{"formula": "B1 O5 Si1 Tb1", "sg": "P21/c", "xc": "r²SCAN", "cell volume V [Å³]": 338.6, "number of atoms in the cell": 32}
{"formula": "Cl2 Ti1", "sg": "Fm-3m", "xc": "CHGNet 0.3.0 (machine-learned potential)", "cell volume V (12 atoms) [Å³]": 237.3}
{"formula": "zinc-blende CdTe", "xc": "MS2", "cell volume V (Z = 4) [Å³]": 273.8}
{"formula": "As1 Fr1 K1 Rb1", "sg": "F-43m", "xc": "r²SCAN", "cell volume V (16 atoms) [Å³]": 619.2}
{"formula": "Al5 Li13", "sg": "P-3m1", "xc": "r²SCAN", "cell volume V [Å³]": 303.6, "number of atoms in the cell": 18}
{"formula": "As1 In2 P1", "sg": "P-4m2", "xc": "GGA-PBEsol", "cell volume V [Å³]": 106.5, "number of formula units Z": 1}
{"formula": "SrYGa2", "sg": "Pmmn", "xc": "GGA-PBE", "cell volume V [Å³]": 220.7, "number of atoms in the cell": 8}
{"formula": "Os1 Ti2", "sg": "P-3m1", "xc": "r2SCAN-L", "cell volume V [Å³]": 92.71, "number of formula units Z": 2, "volume per atom [Å³]": 15.45}
{"formula": "white tin (Sn)", "xc": "GFN1-xTB (tight binding)", "cell volume V (4 atoms) [Å³]": 88.92}
{"formula": "delafossite AgInO2", "xc": "r²SCAN", "cell volume V (hexagonal axes, Z = 3) [Å³]": 177.0}
{"formula": "Cd1 Cu4 O5", "sg": "I4/mmm", "xc": "GGA-PBEsol", "cell volume V [Å³]": 201.7, "number of formula units Z": 2}
{"formula": "Al2 Ni4 O25 Ti9", "sg": "P21/m", "xc": "r²SCAN", "cell volume V (Z = 2) [Å³]": 880.8}
{"formula": "Sr2TiPbO6", "sg": "Amm2", "xc": "GGA-PBE", "cell volume V [Å³]": 289.3, "number of atoms in the cell": 20, "volume per atom [Å³]": 14.47}
{"formula": "Ag2 Sn1 Te3", "sg": "Cc", "xc": "r2SCAN+rVV10", "cell volume V (Z = 4) [Å³]": 788.2}
{"formula": "Ge1 Hf3 Sn2", "sg": "P3m1", "xc": "HSE", "cell volume V [Å³]": 150.1, "number of formula units Z": 1}
{"formula": "H2 Hf1 Se1", "sg": "R3m", "xc": "rev-vdW-DF2", "cell volume V (hexagonal axes, Z = 3) [Å³]": 141.3}
{"formula": "Zn2InAlSeS4", "sg": "R3m", "xc": "optB86b-vdW", "cell volume V (hexagonal axes) [Å³]": 570.5, "number of atoms in the cell": 27}
{"formula": "Ir2 Si2 Sr1", "sg": "I4/mmm", "xc": "revTPSS", "cell volume V [Å³]": 174.1, "number of formula units Z": 2}
{"formula": "Gd2 Ge1 I2", "sg": "P-3m1", "xc": "r2SCAN+rVV10", "cell volume V (5 atoms) [Å³]": 166.8}
{"formula": "TiFeAl", "sg": "Ama2", "xc": "r²SCAN", "cell volume V [Å³]": 343.9, "number of formula units Z": 8}
{"formula": "Al1 B4 Er1", "sg": "Pbam", "xc": "r²SCAN", "cell volume V [Å³]": 239.5, "number of formula units Z": 4}
{"formula": "C1 Si1", "sg": "P-6m2", "xc": "GGA-PBEsol", "cell volume V [Å³]": 17.90, "number of atoms in the cell": 2}
{"formula": "NiLiAs", "sg": "F-43m", "xc": "HSE", "cell volume V [Å³]": 165.6, "number of formula units Z": 4, "volume per atom [Å³]": 13.80}
{"formula": "ordered Mg0.5Zn0.5O", "sg": "P63mc", "xc": "vdW-DF-C09", "cell volume V [Å³]": 95.93, "number of atoms in the cell": 8, "volume per atom [Å³]": 11.99}